Simulation summary

Sr2NbVO6 in I4/m by r2SCAN+U => u_rms of Sr along c at 298 K 0.084 Å, root-mean-square displacement of strontium perpendicular to the c axis at 298 K 0.086 Å, u_rms of Nb along c at 298 K 0.054 Å, root-mean-square displacement of niobium perpendicular to the c axis at 298 K 0.054 Å, u_rms of V along c at 298 K 0.054 Å, root-mean-square displacement of vanadium perpendicular to the c axis at 298 K 0.056 Å
YTa3V2Fe12 in #119, u: 6.6, double counting: fixed, bands: pbesol, kelvin: 600 by PBEsol+DMFT at 600 K with U = 6.6 eV and a fixed double counting, paramagnetic => paramagnetic DMFT band gap 0.0 eV, effective mass enhancement from dynamical mean-field theory 2.30, coefficient of the T-linear electronic heat capacity per formula unit in DMFT 179.9 mJ/(mol K²), largest long-lived local moment along one axis in paramagnetic DMFT 1.17 Bohr magnetons, maximum root-mean-square z component of the instantaneous local moment in DMFT 2.27 Bohr magnetons
Ta2NbFe8Al in P3m1 by r2SCAN => free-carrier plasma frequency 2.27 eV, root-mean-square Fermi velocity 1.94 ×10⁵ m/s, ρ_0 × λ 20.7 ×10⁻¹⁶ Ω m², min. plasma freq. 2.16 eV, maximum plasma energy ħω_p 2.33 eV, product of resistivity and electron mean free path along the most favourable axis 20.3 ×10⁻¹⁶ Ω m²
AgZnInSe3 in #8 by r2SCAN+rVV10 => bulk modulus 58 GPa